Simulation summary

[PBE] NaGd3N2F4 (space group C2/m): cell volume V = 594.0 Å³, number of formula units Z = 4
[PBEsol] Ni8CAs (space group P4/mmm): conventional cell volume = 124.5 Å³, number of formula units Z = 1
[PBE] chalcopyrite magnesium germanium diarsenide: unit cell volume (16 atoms) = 408.2 Å³
[r2SCAN+rVV10] Ge2WO7 (space group P21/c): volume of the conventional unit cell = 836.0 Å³, number of atoms in the cell = 80
[r2SCAN] Ge4SSeTe2 (space group C2/m): unit cell volume (16 atoms) = 377.8 Å³
[HSE06] MnFe3 (space group Pm-3m): unit cell volume (Z = 1) = 54.24 Å³
[r2SCAN] Hg3ZnS3Te (space group Pm): unit-cell volume = 212.1 Å³, number of formula units Z = 1
[PBE] TiCrS3 (space group R3c): unit cell volume (hexagonal axes, 30 atoms) = 512.4 Å³, volume per atom = 17.08 Å³
[vdW-DF3-opt2] NaLiZrF6 (space group P312): volume of the unit cell = 113.1 Å³, number of atoms in the cell = 9
[r2SCAN+rVV10] Pb4OS3 (space group Pm-3m): conventional cell volume (8 atoms) = 195.0 Å³
[B3LYP] W5B21 (space group P63/m): unit cell volume (52 atoms) = 447.7 Å³
[r2SCAN] CoAu3Cu2Sn6 (space group P-3m1): unit cell volume (Z = 1) = 243.8 Å³, volume per atom = 20.32 Å³
[r2SCAN] Li2LaBiS4 (space group P2/m): cell volume = 179.0 Å³, number of atoms in the cell = 8
[r2SCAN] MgSiAsP (space group Cc): unit-cell volume = 353.1 Å³, number of atoms in the cell = 16
[PBEsol] BaMg8As6 (space group R-3): cell volume (hexagonal axes, 45 atoms) = 1036 Å³
[PBEsol] Lu4PdPtAl2 (space group Pmm2): volume of the conventional unit cell = 169.1 Å³, number of atoms in the cell = 8